Calculations on ScPdAg4 (F-43m) with r2SCAN+SOC yield a unit cell volume (Z = 4) of 432.6 Å³ and a volume per atom of 18.03 Å³.
With r2SCAN, we obtain for LiMg3Au4Ge4 (P-43m) a unit cell volume of 232.7 Å³ and a number of formula units Z of 1.
With r2SCAN, we obtain for Na2HgGeSSe3 (Cm) a unit cell volume of 412.1 Å³ and a number of formula units Z of 2.
Calculations on ZrNiBi (Cmcm) with r2SCAN+D3(BJ) yield a unit cell volume of 259.5 Å³ and a number of atoms in the cell of 12.
With WC, we obtain for Pd5S (C2/m) a unit cell volume (12 atoms) of 174.1 Å³.
Calculations on BaCa2MgSnSiO8 (P3) with optPBE-vdW yield a unit cell volume of 194.3 Å³, a number of atoms in the cell of 14 and a volume per atom of 13.88 Å³.
Calculations on Tl2Te3 (Cc) with vdW-DF3-opt2 yield a unit cell volume (Z = 4) of 692.6 Å³.
Calculations on Na2Ba2TeF4 (Cmmm) with r2SCAN yield a unit cell volume (Z = 2) of 376.9 Å³.
With LDA, we obtain for Si a unit cell volume (8 atoms) of 159.6 Å³.
Calculations on Ti2Cu3 (Cmcm) with r2SCAN yield a unit cell volume of 272.3 Å³ and a number of formula units Z of 4.
Calculations on 2H-WSe2 (P63/mmc) with r2SCAN+rVV10 yield a unit cell volume of 124.0 Å³, a number of formula units Z of 2 and a volume per atom of 20.67 Å³.
With PBE, we obtain for YCu (Pm-3m) a unit cell volume (2 atoms) of 42.24 Å³.